formula & space group & system & functional & remark & result \\
\hline
Na2TlSbI6 & R3, rhombohedral & neutral I vacancy (site 2 of 2), 30-atom cell & GGA-PBEsol & doubtful & calculated max. energy gap near E_F 0.814 eV \\
Hf2P & Pnnm, orthorhombic & - & r²SCAN & - & DOS at the Fermi level (SOC included) 0.52 per eV per atom; spin-orbit-corrected cohesive energy E_coh 6.24 eV atom⁻¹ \\
LaPtGe3 & I4mm, tetragonal & (100) surface, 9.0 Å film & HISS & - & WF 3.9 eV \\
Ba2MnGaTe5 & Cmc2_1, orthorhombic & - & r2SCAN+rVV10 & - & absolute value of the nuclear quadrupole coupling constant of gallium 13.3 MHz; position of the highest-frequency peak in the gallium NQR spectrum 7.17 MHz \\
I-42m Cu2HgGeS4(110) on R-3m GeSb2Te4(0001) & - & - & r2SCAN+rVV10 with HSE06 band edges & - & VBM of Cu2HgGeS4 relative to GeSb2Te4 -0.79 eV \\
Mg4Pt2GeSi & P-6m2, hexagonal & - & r²SCAN & - & Pt 5d orbital occupancy per atom 9.2; centroid of the occupied Pt 5d PDOS (E_F = 0) -4.71 eV; Ge 4s orbital occupancy per atom 1.6; centroid of the occupied Ge 4s PDOS (E_F = 0) -9.67 eV; Ge 4p orbital occupancy per atom 3.6; centroid of the occupied Ge 4p PDOS (E_F = 0) -4.15 eV \\
Pm-3m lead titanate (100) grown on R-3m SmSI (0001) & - & - & r2SCAN+rVV10 & - & ideal work of separation (W_sep) 0.25 J/m2; shortest nearest-neighbour distance across the interface 3.38 angstrom; dipole-induced potential shift at the interface -0.15 eV \\
MgCdTe2 & Pmmn, orthorhombic & 2 + 2 superlattice & r²SCAN & - & near-Fermi-level density of states (DOS, window half-width ≈ 0.4 eV) 0.265 states/eV per atom \\